First-principles data

Cs2Ba2US6 (space group C2/m), at 600 K by r²SCAN+rVV10 -> lattice thermal conductivity (a) 0.73 W/(m K), lattice thermal conductivity (b) 0.71 W/(m K), lattice thermal conductivity (c) 0.54 W/(m K)
SrHfO$_3$ (space group No. 167), $\mathrm{Sr_{Hf}}^{0}$, 40-site supercell, all Δμ = 0 relative to the elemental phases by HSE06 hybrid DFT (remark: doubtful: it includes the strain energy of another functional's geometry) -> formation energy 10.94 eV
InBi (space group No. 187), uniaxial strain ε = -1% along [0001] by r2SCAN meta-GGA (remark: doubtful: the k-mesh, or the interpolation on it, may be too coarse) -> lattice constant c 5.883 Å
CuZnRhO$_4$ (space group No. 74) by r²SCAN+U -> mean Bader charge (Cu) 1.22 e, mean Bader charge (Zn) 1.35 e, mean Bader charge (Rh) 1.59 e, mean Bader charge (O) -1.04 e
YCoC$_2$ (space group No. 38) by r2SCAN meta-GGA -> unscreened plasma energy of free electrons 2.20 eV, least unscreened plasma energy over polarisations 1.96 eV, lowest plasmon 15.72 eV, sunlight absorbed by an opaque piece 56 %, daylight through a 10 nm film 39 %, width of hyperbolic range 0.15 eV
LiInMo$_3$O$_8$ (space group No. 156), $\mathrm{V_{O}}$, Wyckoff 3d, x = 0.16, y = 0.84, z = 0.78 by r²SCAN with HSE06 band edges -> zero phonon line (electron capture at charge +1) 1.62 eV, relaxation energy (electron capture at charge +1) 0.81 eV, mean phonon energy (electron capture at charge +1) 37 meV, lower bound on the Huang Rhys factor (electron capture at charge +1) 21.6, classical barrier to nonradiative capture (electron capture at charge +1) 0.20 eV, emission peak if radiative (electron capture at charge +1) 0.81 eV
V6Cr5Fe (space group Immm) by r2SCAN meta-GGA -> field gradient Vzz (Fe) 0.57 ×10²¹ V/m², field gradient's asymmetry (Fe) 0.49
alpha-quartz GeO$_2$ (space group No. 152), $\mathrm{Hf_{Ge}}$ by HSE06 hybrid DFT -> net spin moment (charge +1) 1 μB, net spin moment (charge 0) 0 μB
MoPt$_2$GeSi$_2$ (space group No. 26) by r2SCAN meta-GGA -> colour CIELAB (L*) 73, colour CIELAB (a*) 2, colour CIELAB (b*) 0.00, colour CIELAB (C*) 2
ScInSe2 (space group R3m) by r²SCAN + spin-orbit coupling -> valence spin splitting 0.00 meV, conduction spin splitting 0.00 meV, conduction spin splitting coefficient α 0.07 eV Å
Sc$_2$WCo$_5$B$_2$ (space group No. 127) by r2SCAN meta-GGA -> field gradient Vzz (Sc) 2.63 ×10²¹ V/m², field gradient's asymmetry (Sc) 0.26, quadrupole coupling size (Sc) 14.0 MHz, highest NQR line (Sc) 2.97 MHz, field gradient Vzz (W) -14.6 ×10²¹ V/m², field gradient's asymmetry (W) 0.00
hexagonal LaZn$_5$ (0001) on top of trigonal CaZn$_2$P$_2$ (0001) by r²SCAN+rVV10 (remark: this method failed a lab check: work of separation) -> work of separation 1.23 J/m²